First-principles data

formula, symmetry, functional, result
lead protactinium vanadium oxide (Pb2PaVO6), "P2_1/c, #14", r2SCAN shifted to the HSE06 gap, "calculated offset of the absorption onset above the band gap 0.19 eV; energy at which direct absorption first reaches 10 per micrometre 3.84 eV; linear absorption coefficient (direct transitions, 589 nm) 0.00 per μm; limiting efficiency of a 0.5-micrometre-thick solar cell based on the direct absorption spectrum 7.8 %"
barium indium aluminum oxide (Ba2InAlO5), "Imma, #74", r2SCAN, frequency of the highest polar LO mode 843 cm-1